formula  symmetry  system  theory  remark  result
Au2TeS  Cm  electrons  HSE06+SOC  -  maximum S²σ/τ at 900 K for abs(S) ≥ 100 μV/K 29 ×10¹⁰ W/(m K² s)
spinel CdSc₂S₄  -  negative charge carriers (e⁻)  r2SCAN+SOC  -  maximum S²σ/τ at 900 K for abs(S) ≥ 100 μV/K 11 ×10¹⁰ W/(m K² s)
Au₃ScO₆  P-1, #2  negative charge carriers (e⁻)  HSE06+SOC  -  maximum PF/τ at 300 K 25 ×10¹⁰ W/(m K² s); maximum PF/τ at 600 K 46 ×10¹⁰ W/(m K² s); maximum PF/τ at 900 K 60 ×10¹⁰ W/(m K² s)
Ag2GaAlS4  I-4  electrons  HSE06+SOC  -  maximum PF/τ at 300 K 1.9 ×10¹⁰ W/(m K² s); maximum PF/τ at 600 K 5.2 ×10¹⁰ W/(m K² s); maximum PF/τ at 900 K 9.3 ×10¹⁰ W/(m K² s)
DyBi₂O₄I  P4/mmm, #123  hole-type charge carriers  HSE06  -  maximum PF/τ at 300 K 17 ×10¹⁰ W/(m K² s); maximum PF/τ at 600 K 34 ×10¹⁰ W/(m K² s); maximum PF/τ at 900 K 58 ×10¹⁰ W/(m K² s)
Sr3LaTa3O12  R3m  electrons  HSE06+SOC  -  maximum PF/τ at 300 K 8.9 ×10¹⁰ W/(m K² s); maximum PF/τ at 600 K 26 ×10¹⁰ W/(m K² s); maximum PF/τ at 900 K 44 ×10¹⁰ W/(m K² s)
Ca₃(AsO₄)₂  R-3m, #166  hole-type charge carriers  HSE06+SOC  -  maximum PF/τ at 300 K 19 ×10¹⁰ W/(m K² s); maximum PF/τ at 600 K 35 ×10¹⁰ W/(m K² s); maximum PF/τ at 900 K 42 ×10¹⁰ W/(m K² s)
MgPdPt2O6  Cmmm  holes  r2SCAN+SOC  The undoped crystal's own electrons and holes change the coefficient by 10 μV/K or more up to 10¹⁹ per cm³ at 900 K, and the second set's often at heavier doping and lower temperature too. Those values hang on the gap, and on giving electrons and holes the same relaxation time. r2SCAN usually makes a gap too narrow. HSE06 gives these bands a gap of 2.18 eV  maximum PF/τ at 300 K 21 ×10¹⁰ W/(m K² s); maximum PF/τ at 600 K 36 ×10¹⁰ W/(m K² s); maximum PF/τ at 900 K 45 ×10¹⁰ W/(m K² s)
Y₃BiO₆  R-3, #148  hole-type charge carriers  HSE06+SOC  -  maximum PF/τ at 300 K 14 ×10¹⁰ W/(m K² s); maximum PF/τ at 600 K 17 ×10¹⁰ W/(m K² s); maximum PF/τ at 900 K 15 ×10¹⁰ W/(m K² s)
Ir2S3  Pbcn  holes  r2SCAN+SOC  The undoped crystal's own electrons and holes change the coefficient by 10 μV/K or more up to 10¹⁸ per cm³ at 900 K, and the second set's often at heavier doping and lower temperature too. Those values hang on the gap, and on giving electrons and holes the same relaxation time. r2SCAN usually makes a gap too narrow  maximum PF/τ at 300 K 10 ×10¹⁰ W/(m K² s); maximum PF/τ at 600 K 25 ×10¹⁰ W/(m K² s); maximum PF/τ at 900 K 37 ×10¹⁰ W/(m K² s)
SrYCuTe₂S  Cmcm, #63  hole-type charge carriers  HSE06+SOC  -  maximum PF/τ at 300 K 7.6 ×10¹⁰ W/(m K² s); maximum PF/τ at 600 K 18 ×10¹⁰ W/(m K² s); maximum PF/τ at 900 K 28 ×10¹⁰ W/(m K² s)
Zn₂Sn₃O₈  C2/m, #12  negative charge carriers (e⁻)  r2SCAN+SOC  -  maximum PF/τ at 300 K 2.0 ×10¹⁰ W/(m K² s); maximum PF/τ at 600 K 5.6 ×10¹⁰ W/(m K² s); maximum PF/τ at 900 K 10 ×10¹⁰ W/(m K² s)